DFT results

1. Sr3Ca2Hf4O13 (Cmc21): HSE06 with spin-orbit coupling CB-edge spin splitting Δ_c from HSE06 36 meV, Rashba spin-orbit coupling parameter at the bottom of the conduction band in HSE06 0.33 eV Å, Rashba contribution to the spin texture at the conduction band edge (HSE06) 50 %, uniaxial spin fraction at the CB edge (HSE06) 100 %, HSE06 overall share of conduction-band-edge spins along a single axis 100 %, valley splitting at the valence band maximum (HSE06) 0.000 meV
2. C14 TiCr2 (P63/mmc): r2SCANh a-axis lattice constant 4.871 angstrom, cell parameter along the c axis 7.778 angstrom; vs experiment: a = 4.9, c = 7.927 Å (hexagonal, high-temperature form)
3. Ag2In2S5Zn (No. 8), Zn_In, Wyckoff site 2a, x = 0.81, y = 0, z = 0.8: r2SCAN with HSE06 band edges (0/-1) defect level above the top of the valence band 0.11 eV, (0/-1) defect level below the bottom of the conduction band 1.13 eV
4. C18H19NO (P-1): r2SCAN+rVV10 distance to the convex hull 177 meV atom⁻¹, energy of cohesion 4.95 eV atom⁻¹, D_calc 1.23 g/cm3
5. MnPd4Sb (No. 12): r²SCAN V_zz at the Mn nucleus 2.76 ×10²¹ V/m², η of the EFG at Mn 0.49, Mn quadrupolar coupling constant C_Q (absolute value) 22.0 MHz, highest ν_NQR(Mn) 6.33 MHz, V_zz at the Sb nucleus -3.82 ×10²¹ V/m², η of the EFG at Sb 0.48
6. Al4Ga4SSe7 (No. 156), biaxial ε_∥ = +4.5%, (0001) plane: HSE06+D3 a-axis lattice constant 3.893 angstrom, cell parameter along the c axis 32.15 angstrom, D_calc 3.823 g/cm3, average nearest-neighbor distance ⟨d_NN⟩ 2.480 angstrom, shortest Ga–X distance (X in the first shell) 2.424 angstrom, longest Ga–neighbour distance in the first coordination sphere 2.504 angstrom
7. AlCrF6In (No. 5), calculated at 300 K: r2SCAN+U κ_L along a 0.98 W/(m K), phonon thermal conductivity along b 1.1 W/(m K), κ_ph ∥ c 0.47 W/(m K)
8. CsAgCmSe3 (No. 63): r2SCAN+rVV10 Ag 4d partial density of states at the Fermi level per eV per Ag atom 0.40, Fermi-level density of states projected onto Cm 6d orbitals (eV⁻¹ per Cm atom) 0.097, Fermi-level density of states projected onto Cm 5f orbitals (eV⁻¹ per Cm atom) 0.18, Se 4p partial density of states at the Fermi level per eV per Se atom 0.87
9. Ba12HfO8(O2)6 (I4/mmm): r²SCAN shear modulus G 40 GPa, E-modulus 102 GPa
10. CaHfO3 (No. 167), electrons as charge carriers: r2SCAN + SOC max. power factor/τ (Seebeck magnitude ≥ 100 μV/K, T = 300 K) 3.4 ×10¹⁰ W/(m K² s), max. power factor/τ (Seebeck magnitude ≥ 100 μV/K, T = 600 K) 23 ×10¹⁰ W/(m K² s)
11. As2La (No. 14), S_As, Wyckoff 4e, fractional coordinates (0.46, 0.15, 0.67), defect formation energy minimized over allowed chemical potentials: r2SCAN+rVV10 with HSE06 band edges (remark: further charges may be stable) formation energy (charge +1, Fermi level at VBM) 1.06 eV, formation energy (charge -1, Fermi level at VBM) 1.18 eV
12. As2Ba3 (No. 167): r2SCAN+rVV10 Ba 5p orbital occupancy per atom 6.0, occupied Ba 5p band center relative to the valence band maximum -13.02 eV, As 4s orbital occupancy per atom 1.8, occupied As 4s band center relative to the valence band maximum -8.57 eV, As 4p orbital occupancy per atom 5.0, occupied As 4p band center relative to the valence band maximum -0.62 eV